First-principles data

* Zn2(BO3)(OH) (P21): r²SCAN strongest Raman line 3482 cm-1, strongest Raman line percent of area 27, strongest Raman line efficiency 43 ×10⁻⁹ per cm per sr, total Raman efficiency 160 ×10⁻⁹ per cm per sr, mean electronic permittivity 2.72